Computed values

tetragonal YLF by r²SCAN+rVV10 → volume of the conventional unit cell (Z = 4) 282.0 Å³
Au2Ag2TeSe in No. 38 by PET-OMAD-S (machine-learned potential) (remark: doubtful: it relaxed to a cell whose proportions differ from the given one's by over 8%) → volume of the conventional unit cell 273.3 Å³, number of formula units Z 2, volume per atom 22.77 Å³
Pt6InAl in P4/mmm by GGA-PBEsol → volume of the conventional unit cell 121.9 Å³, number of atoms in the cell 8
Zn2MgSe2Te in No. 8 by HSE → volume of the conventional unit cell 313.6 Å³, number of formula units Z 2, volume per atom 26.13 Å³
Al3N2P in Imm2 by r²SCAN → volume of the conventional unit cell 156.8 Å³, number of formula units Z 2
PdBa2S2F2 in No. 63 by r²SCAN+rVV10 → volume of the conventional unit cell (28 atoms) 635.3 Å³
Ga2AlAsSb2 in P3m1 by GGA-PBEsol → volume of the conventional unit cell (6 atoms) 160.7 Å³, volume per atom 26.78 Å³
cupric oxide (CuO) in No. 10 by r²SCAN+U → volume of the conventional unit cell (Z = 2) 42.96 Å³
ordered BaGa3Si0.5Ge0.5 in No. 38 by r²SCAN → volume of the conventional unit cell 445.4 Å³, number of atoms in the cell 20
PdNiY3 in No. 10 by r²SCAN → volume of the conventional unit cell 475.4 Å³, number of atoms in the cell 20
Sn2Co3S2 in No. 166 by r²SCAN+D3 → volume of the conventional unit cell (hexagonal axes, 21 atoms) 317.9 Å³, volume per atom 15.14 Å³
Zr5Nb3 in P4/mmm by GGA-PBEsol → volume of the conventional unit cell 161.1 Å³, number of formula units Z 1, volume per atom 20.14 Å³
Zr3Hf2N5 in No. 166 by r²SCAN → volume of the conventional unit cell (hexagonal axes) 356.1 Å³, number of formula units Z 3, volume per atom 11.87 Å³
Ga3SiCN3 in No. 6 by r²SCAN → volume of the conventional unit cell (Z = 1) 89.44 Å³
NbTiO4 in No. 12 by SevenNet-0 (machine-learned potential) → volume of the conventional unit cell (Z = 4) 318.1 Å³
CeSc2In9B12O36 in No. 147 by r²SCAN → volume of the conventional unit cell (Z = 1) 638.4 Å³
Y3Li2Ag in P4/mmm by WC → volume of the conventional unit cell (Z = 1) 145.3 Å³
ordered In0.5Ga0.5Te in No. 160 by r²SCAN → volume of the conventional unit cell (hexagonal axes, 12 atoms) 415.8 Å³
C40 titanium disilicide in No. 180 by PET-MAD-S 1.6 (machine-learned potential) → volume of the conventional unit cell 124.7 Å³, number of atoms in the cell 9
YZrBi in I4/mmm by GGA-PBEsol → volume of the conventional unit cell (Z = 4) 306.4 Å³, volume per atom 25.54 Å³
AlGa6N7 in No. 12 by GGA-PBE → volume of the conventional unit cell (28 atoms) 267.2 Å³
AlTiBi2O6 in No. 123 by PBEsol+U → volume of the conventional unit cell (10 atoms) 114.6 Å³, volume per atom 11.46 Å³
Zn2HgCd3Te6 in No. 156 by PET-MAD-S 1.6 (machine-learned potential) → volume of the conventional unit cell (Z = 1) 395.8 Å³
Fe2CoPd3 in P2/m by GGA-PBEsol → volume of the conventional unit cell 78.18 Å³, number of atoms in the cell 6